Calculated properties

* Sc8PTe3Se3 (R-3m): DFT (r2SCAN) enthalpy of formation -1.45 eV atom⁻¹
* film of Pd<sub>3</sub>B(001) on Sb<sub>2</sub>S<sub>3</sub>(100): r²SCAN+rVV10 with HSE06 band edges (remark: this method failed a lab check: a barrier's change between two metals on one substrate) n-SBH 0.72 eV, p-SBH 1.07 eV
* AuCu<sub>4</sub> (I4/mmm, no. 139): DFT (r2SCAN) average DOS within approximately ±0.2 eV of the Fermi level 0.296 states/eV per atom
* O<sub>12</sub>P<sub>2</sub>SeTi<sub>2</sub> (Cc, no. 9): DFT (r2SCAN) volume 13.8 Å³ per atom
* C<sub>12</sub>H<sub>40</sub>As<sub>2</sub>Mn<sub>3</sub>N<sub>8</sub>S<sub>8</sub> (P-1, no. 2): r²SCAN+rVV10 ratio of bulk to shear moduli (K/G) 2.58, longitudinal wave speed c<sub>L</sub> 3.37 km/s, transverse sound velocity 1.71 km/s, average speed of sound 1.91 km/s, T<sub>D</sub> 261 K, glass limit of κ<sub>lat</sub> 0.79 W/m-K
* GeO<sub>4</sub>Pd (C2/m, no. 12), interstitial H: r²SCAN+rVV10 with HSE06 band edges (remark: further charges may be stable) zero-phonon transition energy for hole capture by the q = 0 defect 2.15 eV, lattice reorganization energy λ (h⁺ capture, initial q = 0) 0.75 eV, average vibrational quantum for hole capture by a center of charge 0 62 meV, lower bound on the HR factor for hole capture at charge 0 12.1, classical activation barrier to radiationless hole capture at a centre of charge 0 0.66 eV, peak emission energy E<sub>em</sub> for hole capture at charge 0 (if radiative) 1.40 eV
* CN<sub>2</sub>Ta<sub>2</sub>Zr (I4mm, no. 107): PET-MAD-S 1.6 (machine-learned potential) frequency of the lowest Γ-point optical mode (negative values denote imaginary frequencies) 99.37 cm^-1
* Ta4C2AsP (P-6m2): DFT (r2SCAN) density of states at the Fermi level 0.30 per eV per atom
* MnNiPd<sub>6</sub> (P4/mmm, no. 123): r²SCAN + spin-orbit coupling MCA constant 0.25 MJ/m³, magnetic anisotropy energy (MAE) 0.091 meV per magnetic atom, magnetic polarization J (spin only) 0.71 T
* BeCd<sub>3</sub>S<sub>4</sub> (I-42m, no. 121), interstitial Be: r²SCAN with HSE06 band edges (remark: further charges may be stable) (+1/+2) double donor level above the valence band 2.56 eV, (+1/+2) double donor level below the conduction band 0.14 eV, (0/+1) donor level above the valence band 2.67 eV, (0/+1) donor level below the conduction band 0.04 eV
* AuSn<sub>4</sub>(110)/CdBr<sub>2</sub>(0001) [4H polytype] interface: r²SCAN+rVV10 minimum atom–atom distance between film and substrate 3.52 angstrom, dipole-induced potential shift at the interface 0.06 eV
* K<sub>2</sub>La<sub>2</sub>S<sub>6</sub>U (C2/m, no. 12): hybrid DFT (HSE06) computed E<sub>g</sub> 2.81 eV
* As<sub>3</sub>MgNi<sub>6</sub>P (P-6m2, no. 187): DFT (r2SCAN) density of states at the Fermi level 0.52 per eV per atom
* GaPt<sub>2</sub>Sc<sub>2</sub> (C2/c, no. 15): DFT (r2SCAN) number of 4p electrons per gallium atom in filled states 2.6, normalized first moment of the occupied Ga 4p projected density of states about E<sub>F</sub> -3.16 eV
* Cd<sub>5</sub>SSe<sub>4</sub> (P3m1, no. 156): r²SCAN+rVV10 shifted to the HSE06 gap computed offset of the absorption onset above the band gap 0.09 eV, direct absorption onset at α = 10 μm⁻¹ 3.16 eV, direct absorption coefficient at 589 nm 4.8 per μm, theoretical maximum power conversion efficiency of a 0.5 μm thick solar cell from direct absorption 27.9 %
* MgNi2Al2 (P4/mbm): DFT (r2SCAN) enthalpy of formation -0.46 eV atom⁻¹
* C<sub>18</sub>Mn<sub>13</sub>Y<sub>10</sub> (I-43m, no. 217): DFT (r2SCAN) first-neighbor distance r(C–C) 1.39 angstrom, minimum Mn–C interatomic distance 1.87 angstrom, first-neighbor distance r(Mn–Mn) 2.25 angstrom, minimum Y–C interatomic distance 2.50 angstrom
* palmierite-type Ba<sub>3</sub>O<sub>8</sub>P<sub>2</sub>, Ba vacancy defect, site 6c at 0 0 0.21, in the growth that favours it most: r²SCAN with HSE06 band edges ΔE<sub>f</sub>(q = -1) with the Fermi energy at the VBM 3.38 eV, ΔE<sub>f</sub>(q = -2) with the Fermi energy at the VBM 5.00 eV
* O<sub>8</sub>Sc<sub>2</sub>V<sub>3</sub> (C2/m, no. 12): DFT-PBEsol bulk elastic modulus 188 GPa
* tetragonal TlSe (I4/mcm): HSE06 + spin-orbit coupling intrinsic a-axis thermopower at 600 K -61 uV/K, intrinsic a-axis thermopower at 900 K -53 uV/K, intrinsic S<sub>cc</sub>(300 K) -654 uV/K, intrinsic S<sub>cc</sub>(600 K) -400 uV/K, intrinsic S<sub>cc</sub>(900 K) -316 uV/K
* InS<sub>5</sub>Y<sub>7</sub> (Cmcm, no. 63): DFT (r2SCAN) resistivity–mean free path product along the worst axis 41.7 ×10⁻¹⁶ Ω m²
* Ge<sub>3</sub>Sr<sub>5</sub> (I4/mcm, no. 140), neutral Sr vacancy defect, site 4c at 0 0 0, Sr-rich: DFT (r2SCAN) defect formation enthalpy ΔH<sub>f</sub> 1.57 eV
* BiTaO4 (Pnna), N on O's site, site 8e at 0.08 0.1 0.91: r²SCAN with HSE06 band edges (remark: further charges may be stable) full width at half maximum of the emission band at 300 K for electron capture at charge 0 0.66 eV
* Co<sub>3</sub>CuTa<sub>2</sub> (R-3m, no. 166), +6.75% shear strain between [0001] and [1-100]: DFT-PBEsol frequency of the lowest Γ-point optical mode (negative values denote imaginary frequencies) -88.49 cm^-1